{"formula": "La2Pd4GaAl3 intermetallic", "sg": "#115", "xc": "HSE06", "conventional cell volume [Å³]": 197.2, "number of formula units Z": 1}
{"formula": "Ta2Se9", "sg": "P-1", "xc": "r²SCAN+rVV10", "volume of the unit cell (22 atoms) [Å³]": 568.3}
{"formula": "LaMg8Cu4 intermetallic", "sg": "#139", "xc": "r²SCAN", "unit-cell volume (Z = 2) [Å³]": 493.2, "volume per atom [Å³]": 18.97}
{"formula": "Mg10MnBi6Te2", "sg": "P3m1", "xc": "r²SCAN+rVV10", "conventional cell volume (Z = 1) [Å³]": 563.2, "volume per atom [Å³]": 29.64}
{"formula": "HgZn2SeTe2", "sg": "#44", "xc": "GGA-PBEsol", "cell volume V [Å³]": 336.9, "number of formula units Z": 2}
{"formula": "Ir4S3OCl4", "sg": "#156", "xc": "BEEF-vdW", "remark": "doubtful: it relaxed to a cell whose proportions differ from the given one's by over 8%", "cell volume [Å³]": 245.2, "number of formula units Z": 1}
{"formula": "barium calcium telluride (BaCaTe2)", "sg": "#166", "xc": "GGA-PBE", "cell volume (hexagonal axes) [Å³]": 457.0, "number of formula units Z": 3}
{"formula": "indium selenide (InSe)", "sg": "#194", "xc": "PBE+rVV10L", "cell volume (Z = 2) [Å³]": 102.6}
{"formula": "Sc2Y", "sg": "P6/mmm", "xc": "LDA", "cell volume V (Z = 1) [Å³]": 74.21}
{"formula": "BaMg2Ga3 intermetallic", "sg": "#63", "xc": "r²SCAN", "volume of the conventional unit cell (Z = 4) [Å³]": 586.1}
{"formula": "magnesium mercury zinc sulfide (MgHgZnS3)", "sg": "#156", "xc": "GGA-PBEsol", "unit cell volume (6 atoms) [Å³]": 134.0}
{"formula": "KO3Br", "sg": "#160", "xc": "SevenNet-l3i5 (machine-learned potential)", "volume of the unit cell (hexagonal axes, 15 atoms) [Å³]": 275.8}
{"formula": "V4AuAlSi2", "sg": "P-6m2", "xc": "OFR2", "cell volume [Å³]": 121.5, "number of atoms in the cell": 8, "volume per atom [Å³]": 15.19}
{"formula": "TaTiRu6 intermetallic", "sg": "#123", "xc": "r²SCAN", "unit cell volume [Å³]": 114.1, "number of formula units Z": 1}
{"formula": "barium nickel palladium phosphide (Ba2NiPd3P8)", "sg": "#115", "xc": "GGA-PBEsol", "unit cell volume (14 atoms) [Å³]": 263.7}
{"formula": "Zn2SiO4", "sg": "#74", "xc": "HSE06", "volume of the unit cell [Å³]": 273.7, "number of atoms in the cell": 28}
{"formula": "titanium niobium tin arsenide (TiNbSn2As2)", "sg": "#99", "xc": "SevenNet-0 (machine-learned potential)", "volume of the unit cell (6 atoms) [Å³]": 118.2, "volume per atom [Å³]": 19.70}
{"formula": "Al2NP", "sg": "#156", "xc": "GGA-PBE", "unit-cell volume (4 atoms) [Å³]": 60.99}
{"formula": "SrIrNiSb2", "sg": "P4/nmm", "xc": "r²SCAN", "cell volume V (10 atoms) [Å³]": 216.7}
{"formula": "platinum lead fluoride (PtPbF6)", "sg": "#148", "xc": "LDA", "unit cell volume (hexagonal axes) [Å³]": 346.5, "number of formula units Z": 3}
{"formula": "Zn2SSe", "sg": "#156", "xc": "PET-OMAD-S (machine-learned potential)", "unit cell volume [Å³]": 83.06, "number of formula units Z": 1}
{"formula": "Ag3In(CN)6", "sg": "#162", "xc": "r²SCAN", "cell volume (16 atoms) [Å³]": 313.4}
{"formula": "NbV5 intermetallic", "sg": "#65", "xc": "MACE-MPA-0 (machine-learned potential)", "volume of the conventional unit cell [Å³]": 170.1, "number of formula units Z": 2, "volume per atom [Å³]": 14.18}
{"formula": "Cs2NiH4", "sg": "I4/mmm", "xc": "r²SCAN", "volume of the unit cell [Å³]": 322.4, "number of formula units Z": 2}